Simulation summary

formula & symmetry & case & theory & remark & specific surface energy [J m-2] \\
\hline
SrBiGaTiO6 & Pm & (010) surface & r²SCAN & - & 1.08 \\
NaErP2S6 & P-1 & (011) surface & r²SCAN & - & 0.14 \\
In4GeS3 & I4/mmm & (100) surface & r²SCAN & - & 0.33 \\
(001)-oriented orthorhombic TiAu$_{2}$Zn$_{2}$ surface & Cmcm & slab thickness = 8.6 Å & HSEsol & doubtful: it includes the strain energy of another functional's geometry & 1.51 \\
(001)-oriented monoclinic Ba$_{7}$Ir$_{6}$O$_{19}$ surface & C2/m & - & r²SCAN & - & 0.59 \\
(10$\bar{1}$1)-oriented AlTi$_{4}$N$_{3}$ MAX phase surface & - & - & r²SCAN & - & 2.15 \\
(110)-oriented monoclinic platinum(II) sulfate surface & C2/c & - & r²SCAN & - & 0.29 \\
LaYO3 & Ibca & (011) surface & r²SCAN & - & 1.07 \\
InAu2Sb & R-3m & (11-20) surface, 8.3 Å film & HISS & doubtful: it includes the strain energy of another functional's geometry & 0.46 \\
La2O3 & R-3c & (01-12) surface & r²SCAN & - & 0.78 \\
(100)-oriented A15 V$_{3}$Sb surface & - & top layer half a layer of V, then V$_{2}$Sb & r²SCAN & - & 2.23 \\
PdPtSi2 & P21/m & (011) surface & r²SCAN & - & 1.21 \\
(11$\bar{2}$)-oriented monoclinic Ti$_{5}$VC$_{4}$ surface & C2/m & - & r²SCAN & - & 1.83 \\
(112)-oriented tetragonal La$_{8}$Fe$_{4}$Ti$_{4}$SiAs$_{3}$N$_{12}$ surface & P4mm & - & r²SCAN & - & 1.18 \\
(11$\bar{2}$0)-oriented hexagonal CaYPt$_{4}$In$_{2}$ surface & P$\bar{6}$m2 & slab thickness = 4.5 Å & GGA-PBEsol & - & 1.22 \\
(11$\bar{2}$3)-oriented rhombohedral V$_{12}$Cu$_{3}$Ga$_{4}$AlN$_{4}$ surface & R3 & - & r²SCAN & - & 2.68 \\
HfNiAl & P-62m & (0001) surface, no spin & r²SCAN & - & 2.29 \\
(010)-oriented monoclinic WTi$_{2}$VC$_{4}$ surface & C2/m & slab thickness = 4.5 Å & PET-OMAD-S (machine-learned potential) & - & 3.56 \\
(100)-oriented orthorhombic VWNi$_{6}$ surface & Pmm2 & - & r²SCAN & - & 2.55 \\
(10$\bar{1}$2)-oriented trigonal RhPd$_{2}$Be$_{3}$ surface & P$\bar{3}$m1 & - & r²SCAN & - & 2.21 \\
(113)-oriented tetragonal Fe$_{6}$AlGe surface & P4/mmm & - & r²SCAN & - & 2.09 \\
(001)-oriented monoclinic BaUTiO$_{6}$ surface & P2$_{1}$/c & top layer O, then TiO & r²SCAN & - & 0.91 \\
(11$\bar{1}$)-oriented monoclinic Cs$_{7}$Cu$_{7}$O$_{12}$(O$_{2}$)$_{2}$ surface & C2/m & - & r2SCAN+U & may be polar & 0.20 \\
(101)-oriented monoclinic YMoN$_{2}$ surface & C2/m & - & r²SCAN & - & 1.06 \\